Calculated properties

According to r2SCAN, hexagonal AlB8Mg3 in P6/mmm, #191 has a formation energy per atom of -0.19 eV/atom.